MgZn3O4 (R3m); DFT (PBEsol); volume of the conventional unit cell (hexagonal axes): 284.4 Å³; number of formula units Z: 3
germylsodium (P2_1/m); PET-MAD-S 1.6 (machine-learned potential); volume of the conventional unit cell: 143.1 Å³; number of atoms in the cell: 10; volume per atom: 14.31 Å³
Ni6Si2As (P-62m); DFT (PBE); volume of the conventional unit cell (9 atoms): 103.7 Å³
Mo2CrTaN4 (P-3m1); BLYP; volume of the conventional unit cell: 82.27 Å³; number of atoms in the cell: 8
MgPd2Ag (P4/mmm); DFT (r2SCAN); volume of the conventional unit cell (4 atoms): 63.28 Å³; volume per atom: 15.82 Å³
K4Ta3NbO12 (Im-3m); DFT (PBEsol); volume of the conventional unit cell (40 atoms): 506.5 Å³
Pt3CuAl (Cmcm); DFT (r2SCAN); volume of the conventional unit cell (20 atoms): 281.2 Å³; volume per atom: 14.06 Å³
La2Pd4Ga3Si (P-4m2); DFT (r2SCAN); volume of the conventional unit cell (Z = 1): 193.2 Å³
KYS2 (R-3m); r²SCAN+rVV10; volume of the conventional unit cell (hexagonal axes, Z = 3): 305.9 Å³
TaWN2 (Pmm2); PET-OMat-S (machine-learned potential); volume of the conventional unit cell (4 atoms): 42.74 Å³; volume per atom: 10.68 Å³
HfSiC2 (P3m1); DFT-LDA; volume of the conventional unit cell (Z = 1): 50.93 Å³; volume per atom: 12.73 Å³
WNi4 (I4/m); DFT (r2SCAN); volume of the conventional unit cell: 113.5 Å³; number of formula units Z: 2